Calculated properties

Cs2IrCl2Br4 (I4/mmm)
functional: r2SCAN meta-GGA
cell volume V (18 atoms): 594.3 Å³

LaCu2 (P6/mmm)
functional: revPBE+D3
unit cell volume (3 atoms): 58.05 Å³

Cs2TlNbSe4 (I-42m)
functional: r2SCAN+rVV10
unit cell volume: 576.6 Å³
number of atoms in the cell: 16

Na3NbS4 (I-43m)
functional: PET-OMat-S (machine-learned potential)
cell volume V: 374.7 Å³
number of atoms in the cell: 16

Pb3S2Se (C2/m)
functional: PET-MAD-S 1.6 (machine-learned potential)
conventional cell volume (Z = 4): 664.1 Å³

MoTe (C2/m)
functional: r2SCAN meta-GGA
volume of the conventional unit cell: 672.0 Å³
number of atoms in the cell: 24
volume per atom: 28.00 Å³

Sc4Ir2PtZn (R-3m)
functional: r2SCAN meta-GGA
unit cell volume (hexagonal axes): 412.8 Å³
number of formula units Z: 3
volume per atom: 17.20 Å³

L12 YPt3
functional: r2SCANh
conventional cell volume (Z = 1): 68.28 Å³